We ran r2SCAN meta-GGA on Fe3Mn (P4/mmm) and found that its cell volume (4 atoms) is 48.56 Å³.

When ThFeSi (P4/nmm) is calculated with r2SCAN meta-GGA, the cell volume (6 atoms) is 115.0 Å³.

We ran r2SCAN meta-GGA on YLuRb2O4 (P2/m) and found that its cell volume (8 atoms) is 133.3 Å³.

We ran HSE06 hybrid DFT on Ag2Ba2SeTeH2 (P4mm) and found that its cell volume is 189.1 Å³ and its number of atoms in the cell is 8.

We ran GGA-PBE on CsBaVSe4 (P21/m) and found that its cell volume (14 atoms) is 500.9 Å³.

When Sn2AlFe4V (R-3m) is calculated with GGA-PBEsol, the cell volume (hexagonal axes, 24 atoms) is 307.8 Å³ and the volume per atom is 12.82 Å³.

We ran r2SCAN meta-GGA on Na2S (Pnma) and found that its cell volume is 253.6 Å³, its number of formula units Z is 4 and its volume per atom is 21.13 Å³.

We ran r²SCAN+rVV10 on NaLiTe (F-43m) and found that its cell volume is 330.7 Å³ and its number of formula units Z is 4.

When Al2Si2O7 (C2/m) is calculated with r2SCAN meta-GGA, the cell volume (Z = 2) is 214.7 Å³.

When BiTeF (P63mc) is calculated with GGA-PBEsol, the cell volume (6 atoms) is 160.5 Å³.

We ran PET-OMat-S (machine-learned potential) on KO (P-62m) and found that its cell volume (12 atoms) is 226.5 Å³.

When Ga3O4 (Fd-3m) is calculated with CHGNet 0.3.0 (machine-learned potential), the cell volume (56 atoms) is 634.1 Å³.